Calculated properties

AlGa5N6 (P3m1, No. 156) by SevenNet-0 (machine-learned potential) -> cell volume V (Z = 1) 138.6 Å³, volume per atom 11.55 Å³
La2SiO4Te (Pbcm, No. 57) by r2SCAN -> cell volume V (32 atoms) 540.2 Å³
AuV4C2P (P-6m2, No. 187) by r2SCAN+SOC -> unit cell volume 93.64 Å³, number of atoms in the cell 8
RhTi4Hf (C2/m, No. 12) by r2SCAN -> volume of the unit cell 205.6 Å³, number of atoms in the cell 12
CuCr2Te4 (Fd-3m) by PBE -> unit-cell volume 1408 Å³, number of atoms in the cell 56, volume per atom 25.15 Å³
OsRuTe4 (P2/m, No. 10) by r2SCAN -> unit cell volume 139.1 Å³, number of atoms in the cell 6
CuIr2 (I4/mcm, No. 140) by MACE-MPA-0 (machine-learned potential) -> cell volume V 164.9 Å³, number of formula units Z 4, volume per atom 13.74 Å³
S2OF6C (P1, No. 1) by r2SCAN+D3 -> volume of the conventional unit cell (10 atoms) 153.9 Å³
ZnCdS2 (P-6m2, No. 187) by rVV10 -> unit cell volume (8 atoms) 203.9 Å³
La8P3Te3S (R-3m, No. 166) by r2SCAN+rVV10 -> volume of the conventional unit cell (hexagonal axes, Z = 3) 1421 Å³
BaAg2HfS4 (I222) by PET-OMat-S+D3(BJ) (machine-learned potential) -> volume of the unit cell 390.8 Å³, number of formula units Z 2
rocksalt MgS by vdW-DF-cx -> unit cell volume (8 atoms) 144.2 Å³